Simulation summary

Formula  Symmetry  Case  Theory  Surface ionisation energy [eV]
MgGe2O5  C2/c, monoclinic  (110) surface plane, outermost layer O, subsurface MgGeO, from the bulk band edges  HSE06  8.46
matlockite-type barium fluorochloride  -  (001) surface plane, outermost layer Cl, subsurface Ba, from the bulk band edges  r2SCAN  7.74
LaSc(PO4)2  P-3m1, trigonal  (10-12) surface plane, outermost layer O, subsurface PO3, from the bulk band edges  HSE06  8.43
AgCd2AlO4  I-42m, tetragonal  (101) surface plane, outermost layer half a layer of Ag, subsurface O, from the bulk band edges  HSE06  6.59
germanium dioxide  C2/m, monoclinic  (001) surface plane, 19.6 Å film  AM05  8.11
LiFeAlH6  P31c, trigonal  (10-10) surface plane, no spin  r2SCAN  4.03
CuGaSeS  I212121, orthorhombic  (011) surface plane, outermost layer S, subsurface Ga, from the bulk band edges  HSE06  5.94
Zn2VN3  Cmc21  (100) surface  r2SCAN  5.43
AlP3  R-3m, rhombohedral  (11-20) surface plane, 10.6 Å film  r2SCAN  5.17
CsTlTe  P3m1, trigonal  (11-20) surface plane, 14.9 Å film  r2SCAN  2.97
Be2C  Fm-3m  (110) surface, ending in half a plane of Be2C over Be2C, from the bulk band edges  r2SCAN  4.41
CsSi(P2O7)F  P21, monoclinic  (100) surface plane, outermost layer O, subsurface F, O and Si, from the bulk band edges  r2SCAN  8.39